First-principles data

With r²SCAN+rVV10, we obtain for In₂CdLiBr₅ in Cmc2₁, No. 36 an occupied Br 4p band centre relative to the VBM of -2.99 eV.
With HSE, we obtain for WFr₃H₇ in Fmm2, No. 42 a theoretical minimum vertical gap between the valence and conduction bands of 2.45 eV.
With rVV10, we obtain for Tl₂ICl in Amm2, No. 38 (biaxial ε∥ = -0.5%, (001) plane) a wavenumber of the lowest-lying optical phonon at the Brillouin zone centre (negative if imaginary) of 15.09 cm⁻¹.
With DD-RSH-CAM, we obtain for the oxygen vacancy in kyanite (Al₂SiO₅) (site multiplicity 2, Wyckoff letter i, coordinates 0.44, 0.72, 0.94) (remark: further charges may be stable) a (+2/+1) thermodynamic transition level above the valence band edge of 4.35 eV, a (+2/+1) thermodynamic transition level below the conduction band edge of 5.65 eV, a (+1/0) thermodynamic transition level above the valence band edge of 4.93 eV and a (+1/0) thermodynamic transition level below the conduction band edge of 5.06 eV.
With r²SCAN, we obtain for NaCu6Se4 in R-3m a mean Bader basin volume V_Bader of Na of 9.3 Å3, a mean Bader basin volume V_Bader of Cu of 14.0 Å3 and a mean Bader basin volume V_Bader of Se of 25.3 Å3.
With r²SCAN, we obtain for the (211) face of Al₂Ni₆Tm₃ in Im3̄m, No. 229 (a half-occupied layer of Al termination above Tm) an isotropic surface stress f (tensile positive) of 0.7 N/m.
Calculations on the neutral tungsten vacancy in Cu₄Pd₅W in P4/mmm, No. 123 (vs. pure elements, 40 atoms/cell) with BEEF-vdW (remark: doubtful: it includes the strain energy of another functional's geometry) yield a formation enthalpy of 1.41 eV.
Calculations on RhAlLi₄O₆ in C2, No. 5 with HSE yield a theoretical minimum vertical gap between the valence and conduction bands of 1.15 eV.